[DFT-r2SCAN] Ti₄HfSe₈ [R3̄m]: E_f = -1.36 eV per atom
[DFT-r2SCAN] La2GaAl2 [C2/m]: lightness (L*) = 77, color coordinate a* = 0.00, CIELAB b* = -1, colour coordinate C* (CIELAB) = 1
[r2SCAN+U] quadruple perovskite Fe₄Cu₃YO₁₂ [Im3̄]: electron occupation of the 4d subshell per yttrium atom = 1.1, normalized first moment of the occupied Y 4d projected density of states about the VBM = -3.21 eV, electron occupation of the 3d subshell per copper atom = 9.1, normalized first moment of the occupied Cu 3d projected density of states about the VBM = -2.86 eV, electron occupation of the 3d subshell per iron atom = 5.6, normalized first moment of the occupied Fe 3d projected density of states about the VBM = -5.59 eV
[r2SCAN + spin-orbit coupling] C₂H₁₀Ce₂F₁₀N₂ [C2/c], CB electrons (remark: The electrons are so heavy that they may hop rather than move in bands, which the calculation assumes): thermopower at 600 K for a doping level of 1e+18 cm⁻³ = -884 uV/K, thermopower at 600 K for a doping level of 1e+19 cm⁻³ = -686 uV/K, thermopower at 600 K for a doping level of 1e+20 cm⁻³ = -487 uV/K, thermopower at 600 K for a doping level of 1e+21 cm⁻³ = -289 uV/K